Calculated properties

r²SCAN predicts that Au5Sn4Sb (space group R-3m) has a plasma frequency of 8.15 eV, an RMS Fermi velocity of 11.6 ×10⁵ m/s, a ρ0 × λ of 9.09 ×10⁻¹⁶ Ω m², a lowest Drude plasma frequency of 7.71 eV, a maximum plasma frequency of 8.37 eV and a ρλ product along the best axis of 8.63 ×10⁻¹⁶ Ω m².
r2SCAN+U gives PbYPuO6 (space group P-31c) a formation energy from the elements of -2.5 eV atom⁻¹.
r2SCAN+rVV10 predicts that Zr0.6Hf0.25Al0.15O1.925 glass (remark: a learned potential made the glass) has a dens. of 6.26 g cm⁻³.
LDA predicts that a neutral Cu-on-Sc antisite (6-fold site) in CsSc3Cu2Te6 (space group C2/m) (36-atom cell, from the pure elements) (remark: doubtful: it includes the strain energy of another functional's geometry) has a formation energy E_f of 4.7 eV.
PBE0 gives RbNa(N3)2 (space group Pnma) an Eg (PBE0) of 6.03 eV.
r²SCAN gives WAs2 (tungsten diarsenide) (space group C2/m) ((001) in-plane biaxial strain of +0.8%) an electronic density of states near the Fermi level (within about 0.2 eV) of 0.385 states/eV per atom, an energy relative to the unstrained structure of 1.857 meV per atom and an average in-plane normal stress (+ tensile, − compressive) of 2.154 GPa.
r²SCAN predicts that Cu2Al (space group Cmcm) has a worst-axis ρ0λ of 10.3 ×10⁻¹⁶ Ω m².
r2SCAN+rVV10 predicts that Cs2Cu2NbTe4 (space group C222) has a size of the spin moment per niobium atom with spin-orbit interaction included of 0.59 μ_B.
r2SCAN+rVV10 gives Ba2Y3Te6 (space group C2/m) a plasma frequency of 2.33 eV, an RMS Fermi velocity of 5.00 ×10⁵ m/s, a ρ0 × λ of 46.5 ×10⁻¹⁶ Ω m², a lowest Drude plasma frequency of 2.07 eV, a maximum plasma frequency of 2.47 eV and a ρλ product along the best axis of 41.4 ×10⁻¹⁶ Ω m².
r2SCAN+rVV10 predicts that Fr2RbYCl6 (space group Fm-3m) has a me* of 0.40 m0.
optB88-vdW gives Pb on the Nb site in anti-NiAs-type niobium nitride (site fraction 1/18) an electronic density of states near the Fermi level (within about 0.4 eV) of 0.261 states/eV per atom.
In the lab, SmInS3 (orthorhombic, Pbam) shows a density of 5.08 g/cm³ (directly measured density). r²SCAN predicts that SmInS3 (space group Pnma) has a mass per unit volume of 5.68 g cm⁻³ and an energy above the convex hull of competing phases of 74 meV per atom.